compound & symmetry & method & remark & result \\
\hline
monoclinic V$_2$Ca$_4$O$_9$ & P2$_1$/c & DFT-r2SCAN & - & cell volume 411.9 Å³; number of atoms in the cell 30 \\
tetragonal CdMgSb$_2$ & P4$_2$/mmc & r2SCAN+rVV10 & - & cell volume 281.0 Å³; number of formula units Z 2; volume per atom 35.13 Å³ \\
monoclinic W$_2$SeTe$_3$ & Pm & r2SCAN+D3(BJ) & - & unit cell volume 151.7 Å³; number of formula units Z 1 \\
rhombohedral Al$_2$TeSe & R3m & PET-OMAD-S+D3(BJ) (machine-learned potential) & - & unit cell volume (hexagonal axes) 311.7 Å³; number of formula units Z 3; volume per atom 25.98 Å³ \\
tetragonal Ti$_3$Si$_4$Se & I$\bar{4}$m2 & DFT-r2SCAN & - & unit cell volume (32 atoms) 484.8 Å³ \\
rhombohedral Sr$_2$AsI & R$\bar{3}$m & r2SCAN+SOC & - & cell volume (hexagonal axes, Z = 3) 434.2 Å³; volume per atom 36.18 Å³ \\
monoclinic Sn$_2$PaTl$_3$S$_6$ & C2/m & r2SCAN+rVV10 & - & unit cell volume (24 atoms) 642.2 Å³ \\
trigonal SbTeO$_3$Br & P3m1 & r2SCAN+rVV10 & - & unit cell volume 115.7 Å³; number of atoms in the cell 6 \\
Ce2CN2O2 & P-3m1 & DFT-r2SCAN & - & unit-cell volume 111.9 Å³; number of formula units Z 1 \\
tetragonal Pd$_2$Fe$_5$Cr & I4/mmm & DFT-r2SCAN & doubtful: the cells may be in different spin or electronic states, so their differences needn't come from the stated change & volume of the conventional unit cell (Z = 2) 213.5 Å³ \\
hexagonal dinickel germanide & P$\bar{6}$2m & DFT-r2SCAN & - & volume of the conventional unit cell (Z = 3) 105.0 Å³ \\
Ta5W & P-3m1 & SevenNet-0 (machine-learned potential) & - & volume of the unit cell (6 atoms) 107.0 Å³ \\